DFT results

* SrTe3O8 [P4_2/m, #84], F substituting for O (FO), Wyckoff position 8k (0.19, 0.59, 0.19): r²SCAN with HSE06 band edges zero phonon line (hole capture at charge -1) 2.01 eV, relaxation energy (hole capture at charge -1) 1.04 eV, mean phonon energy (hole capture at charge -1) 54 meV, lower bound on the Huang Rhys factor (hole capture at charge -1) 19.4, classical barrier to nonradiative capture (hole capture at charge -1) 0.22 eV, emission peak if radiative (hole capture at charge -1) 0.97 eV